Ag2MgSiSe4 (space group I-42m)
functional: r2SCAN+rVV10 and r2SCAN
position of the strongest infrared absorption band: 261 1/cm
band strength A of the most intense IR absorption: 659 km/mol
summed IR intensity ΣI_IR: 1920 km/mol
maximum polar-mode LO frequency ωLO: 437 1/cm